First-principles data

Compound & Symmetry & Method & Remark & Result \\
\hline
LaFeC (lanthanum iron carbide) & C2/m & r2SCAN & - & energy above the ground-state hull 87 meV per atom; E$_{coh}$ 5.51 eV atom⁻¹; density of states at the Fermi energy 0.57 per eV per atom; unrenormalized Sommerfeld coefficient γ$_0$ 4.05 mJ/(mol K²); ρ 6.50 g cm⁻³ \\
Ca$_2$Au$_3$In$_4$Ge$_2$ (calcium gold indium germanide) & Cmmm & r2SCAN & - & energy above the ground-state hull 28 meV per atom; E$_{coh}$ 3.40 eV atom⁻¹; density of states at the Fermi energy 0.36 per eV per atom; unrenormalized Sommerfeld coefficient γ$_0$ 9.2 mJ/(mol K²); ρ 8.21 g cm⁻³; ΔH$_f$ (incl. SOC) -0.528 eV atom⁻¹ \\
RbNiRu$_2$O$_8$ (rubidium nickel ruthenium oxide) & C2/m & r2SCAN+U & - & energy above the ground-state hull 61 meV per atom; density of states at the Fermi energy 0.29 per eV per atom; unrenormalized Sommerfeld coefficient γ$_0$ 8.2 mJ/(mol K²); ρ 4.12 g cm⁻³ \\
Ba-In-Bi compound BaInBi$_4$ & F-43m & r2SCAN+rVV10 & - & energy above the ground-state hull 125 meV per atom; E$_{coh}$ 2.81 eV atom⁻¹; density of states at the Fermi energy 0.41 per eV per atom; unrenormalized Sommerfeld coefficient γ$_0$ 5.82 mJ/(mol K²); ρ 8.73 g cm⁻³; ΔH$_f$ (incl. SOC) -0.321 eV atom⁻¹ \\
SrIrGe$_3$ (strontium iridium germanide) & I4mm & r2SCAN & - & energy above the ground-state hull 0.0 meV per atom; E$_{coh}$ 4.69 eV atom⁻¹; density of states at the Fermi energy 0.32 per eV per atom; unrenormalized Sommerfeld coefficient γ$_0$ 3.75 mJ/(mol K²); ρ 8.16 g cm⁻³; ΔH$_f$ (incl. SOC) -0.570 eV atom⁻¹ \\
Ba-Ni-Ga compound BaNiGa & P2$_1$/c & r2SCAN & - & energy above the ground-state hull 0.0 meV per atom; E$_{coh}$ 3.55 eV atom⁻¹; density of states at the Fermi energy 0.66 per eV per atom; unrenormalized Sommerfeld coefficient γ$_0$ 4.65 mJ/(mol K²); ρ 5.80 g cm⁻³ \\
Hf-Ru-Rh-Zn compound HfRuRhZn & Pmmm & r2SCAN & - & energy above the ground-state hull 48 meV per atom; E$_{coh}$ 5.54 eV atom⁻¹; density of states at the Fermi energy 0.45 per eV per atom; unrenormalized Sommerfeld coefficient γ$_0$ 4.20 mJ/(mol K²); ρ 12.38 g cm⁻³; ΔH$_f$ (incl. SOC) -0.651 eV atom⁻¹ \\
Ba-Au-Zn compound BaAu$_6$Zn & R-3m & r2SCAN & - & energy above the ground-state hull 72 meV per atom; E$_{coh}$ 3.36 eV atom⁻¹; density of states at the Fermi energy 0.27 per eV per atom; unrenormalized Sommerfeld coefficient γ$_0$ 5.04 mJ/(mol K²); ρ 12.78 g cm⁻³; ΔH$_f$ (incl. SOC) -0.348 eV atom⁻¹ \\
Y-Pt-Au-In compound Y$_3$Pt$_2$AuIn$_3$ & P-62m & r2SCAN & - & energy above the ground-state hull 7 meV per atom; E$_{coh}$ 4.85 eV atom⁻¹; density of states at the Fermi energy 0.48 per eV per atom; unrenormalized Sommerfeld coefficient γ$_0$ 10.26 mJ/(mol K²); ρ 10.06 g cm⁻³; ΔH$_f$ (incl. SOC) -1.037 eV atom⁻¹ \\
Sc-Mg-Zn compound ScMg$_2$Zn & I4/mmm & r2SCAN & - & energy above the ground-state hull 12 meV per atom; E$_{coh}$ 2.42 eV atom⁻¹; density of states at the Fermi energy 0.40 per eV per atom; unrenormalized Sommerfeld coefficient γ$_0$ 3.72 mJ/(mol K²); ρ 3.27 g cm⁻³ \\
Ag-Au compound Ag$_2$Au$_3$ & P-1 & r2SCAN & - & energy above the ground-state hull 10 meV per atom; E$_{coh}$ 3.26 eV atom⁻¹; density of states at the Fermi energy 0.25 per eV per atom; unrenormalized Sommerfeld coefficient γ$_0$ 2.95 mJ/(mol K²); ρ 15.38 g cm⁻³; ΔH$_f$ (incl. SOC) -0.059 eV atom⁻¹ \\
PdIn6Ge2 & P-62m & r2SCAN & - & energy above the ground-state hull 104 meV per atom; E$_{coh}$ 2.98 eV atom⁻¹; density of states at the Fermi energy 0.42 per eV per atom; unrenormalized Sommerfeld coefficient γ$_0$ 8.91 mJ/(mol K²); ρ 7.66 g cm⁻³ \\
ThNiSiH & P3m1 & r2SCAN & - & energy above the ground-state hull 0.0 meV per atom; E$_{coh}$ 5.17 eV atom⁻¹; density of states at the Fermi energy 0.42 per eV per atom; unrenormalized Sommerfeld coefficient γ$_0$ 3.96 mJ/(mol K²); ρ 8.82 g cm⁻³; ΔH$_f$ (incl. SOC) -0.774 eV atom⁻¹ \\
Y$_2$MgPt$_4$Ge$_3$ (yttrium magnesium platinum germanide) & P-4m2 & r2SCAN & - & energy above the ground-state hull 57 meV per atom; E$_{coh}$ 5.40 eV atom⁻¹; density of states at the Fermi energy 0.63 per eV per atom; unrenormalized Sommerfeld coefficient γ$_0$ 14.8 mJ/(mol K²); ρ 10.76 g cm⁻³; ΔH$_f$ (incl. SOC) -0.957 eV atom⁻¹ \\
Sr-Pt-Zn compound SrPt$_2$Zn$_5$ & Immm & r2SCAN & - & energy above the ground-state hull 68 meV per atom; E$_{coh}$ 3.07 eV atom⁻¹; density of states at the Fermi energy 0.42 per eV per atom; unrenormalized Sommerfeld coefficient γ$_0$ 7.92 mJ/(mol K²); ρ 8.96 g cm⁻³; ΔH$_f$ (incl. SOC) -0.488 eV atom⁻¹ \\
Cu-Ag-Zn compound Cu$_2$AgZn$_8$ & C2/m & r2SCAN & - & energy above the ground-state hull 45 meV per atom; E$_{coh}$ 2.07 eV atom⁻¹; density of states at the Fermi energy 0.20 per eV per atom; unrenormalized Sommerfeld coefficient γ$_0$ 5.3 mJ/(mol K²); ρ 8.38 g cm⁻³ \\
Ru-Pt-Zn-Al compound RuPtZnAl & F-43m & r2SCAN & - & energy above the ground-state hull 28 meV per atom; E$_{coh}$ 4.94 eV atom⁻¹; density of states at the Fermi energy 0.27 per eV per atom; unrenormalized Sommerfeld coefficient γ$_0$ 2.56 mJ/(mol K²); ρ 11.88 g cm⁻³; ΔH$_f$ (incl. SOC) -0.666 eV atom⁻¹ \\
Fe-Pt compound FePt$_2$ & C2/m & r2SCAN & - & energy above the ground-state hull 67 meV per atom; E$_{coh}$ 5.59 eV atom⁻¹; density of states at the Fermi energy 0.71 per eV per atom; unrenormalized Sommerfeld coefficient γ$_0$ 5.01 mJ/(mol K²); ρ 17.02 g cm⁻³; ΔH$_f$ (incl. SOC) -0.226 eV atom⁻¹ \\
Y3In3TiTe8 & R-3m & r2SCAN+rVV10 & - & energy above the ground-state hull 60 meV per atom; E$_{coh}$ 4.11 eV atom⁻¹; density of states at the Fermi energy 0.13 per eV per atom; unrenormalized Sommerfeld coefficient γ$_0$ 4.5 mJ/(mol K²); ρ 5.61 g cm⁻³; ΔH$_f$ (incl. SOC) -1.037 eV atom⁻¹ \\
Sc-Rh-Ga compound Sc$_2$RhGa & Fm-3m & r2SCAN & - & energy above the ground-state hull 61 meV per atom; E$_{coh}$ 4.90 eV atom⁻¹; density of states at the Fermi energy 0.50 per eV per atom; unrenormalized Sommerfeld coefficient γ$_0$ 4.68 mJ/(mol K²); ρ 6.17 g cm⁻³ \\
Mg-Rh compound MgRh$_2$ & Cm & r2SCAN & - & energy above the ground-state hull 79 meV per atom; E$_{coh}$ 4.45 eV atom⁻¹; density of states at the Fermi energy 0.81 per eV per atom; unrenormalized Sommerfeld coefficient γ$_0$ 5.73 mJ/(mol K²); ρ 8.80 g cm⁻³ \\
Sc$_3$CuO (scandium copper oxide) & Cmcm & r2SCAN & - & energy above the ground-state hull 60 meV per atom; E$_{coh}$ 5.18 eV atom⁻¹; density of states at the Fermi energy 0.93 per eV per atom; unrenormalized Sommerfeld coefficient γ$_0$ 10.95 mJ/(mol K²); ρ 4.44 g cm⁻³ \\
Sc$_4$GeTe$_2$Se & P2/m & r2SCAN & - & energy above the ground-state hull 6 meV per atom; E$_{coh}$ 4.79 eV atom⁻¹; density of states at the Fermi energy 0.44 per eV per atom; unrenormalized Sommerfeld coefficient γ$_0$ 8.32 mJ/(mol K²); ρ 5.27 g cm⁻³; ΔH$_f$ (incl. SOC) -1.402 eV atom⁻¹ \\
Ir₂TiHfCa & I-4m2, #119 & r2SCAN & - & energy above the ground-state hull 30 meV per atom; E$_{coh}$ 6.27 eV atom⁻¹; density of states at the Fermi energy 0.74 per eV per atom; unrenormalized Sommerfeld coefficient γ$_0$ 8.75 mJ/(mol K²); ρ 10.44 g cm⁻³; ΔH$_f$ (incl. SOC) -0.794 eV atom⁻¹ \\
CaLa2Mn3O9 & P-3c1 & r2SCAN+U & - & energy above the ground-state hull 0.0 meV per atom; density of states at the Fermi energy 0.09 per eV per atom; unrenormalized Sommerfeld coefficient γ$_0$ 3.1 mJ/(mol K²); ρ 6.03 g cm⁻³ \\
ThCr2Si2-type HoIr$_2$Si$_2$ & - & r2SCAN & 4f levels left out & energy above the ground-state hull 0.0 meV per atom; density of states at the Fermi energy 0.35 per eV per atom; unrenormalized Sommerfeld coefficient γ$_0$ 4.15 mJ/(mol K²); ρ 12.39 g cm⁻³; ΔH$_f$ (incl. SOC) -1.163 eV atom⁻¹ \\
FeNi3Pt & P-1 & r2SCAN & - & energy above the ground-state hull 66 meV per atom; E$_{coh}$ 4.99 eV atom⁻¹; density of states at the Fermi energy 0.83 per eV per atom; unrenormalized Sommerfeld coefficient γ$_0$ 9.80 mJ/(mol K²); ρ 11.92 g cm⁻³; ΔH$_f$ (incl. SOC) -0.126 eV atom⁻¹ \\
Sr$_3$PuTe$_4$ (strontium plutonium telluride) & P4/mmm & r2SCAN+rVV10 & - & energy above the ground-state hull 27 meV per atom; E$_{coh}$ 4.31 eV atom⁻¹; density of states at the Fermi energy 0.21 per eV per atom; unrenormalized Sommerfeld coefficient γ$_0$ 4.00 mJ/(mol K²); ρ 5.92 g cm⁻³; ΔH$_f$ (incl. SOC) -1.825 eV atom⁻¹ \\
Mg-Zn compound Mg$_7$Zn$_5$ & C2/m & r2SCAN & - & energy above the ground-state hull 62 meV per atom; E$_{coh}$ 1.65 eV atom⁻¹; density of states at the Fermi energy 0.28 per eV per atom; unrenormalized Sommerfeld coefficient γ$_0$ 7.9 mJ/(mol K²); ρ 3.74 g cm⁻³ \\
Sc-Os-Cu-Ga compound Sc$_4$OsCu$_2$Ga & R-3m & r2SCAN & - & energy above the ground-state hull 0.0 meV per atom; E$_{coh}$ 4.83 eV atom⁻¹; density of states at the Fermi energy 0.54 per eV per atom; unrenormalized Sommerfeld coefficient γ$_0$ 10.24 mJ/(mol K²); ρ 6.81 g cm⁻³; ΔH$_f$ (incl. SOC) -0.466 eV atom⁻¹ \\
Sr-Au-Sn compound Sr$_3$Au$_3$Sn$_8$ & C2/m & r2SCAN & - & energy above the ground-state hull 101 meV per atom; E$_{coh}$ 3.40 eV atom⁻¹; density of states at the Fermi energy 0.33 per eV per atom; unrenormalized Sommerfeld coefficient γ$_0$ 10.9 mJ/(mol K²); ρ 7.98 g cm⁻³; ΔH$_f$ (incl. SOC) -0.424 eV atom⁻¹ \\
Ca-Pa-Ir compound Ca$_2$PaIr$_2$ & C2/c & r2SCAN & - & energy above the ground-state hull 0.0 meV per atom; E$_{coh}$ 5.64 eV atom⁻¹; density of states at the Fermi energy 0.44 per eV per atom; unrenormalized Sommerfeld coefficient γ$_0$ 5.25 mJ/(mol K²); ρ 9.22 g cm⁻³; ΔH$_f$ (incl. SOC) -0.675 eV atom⁻¹ \\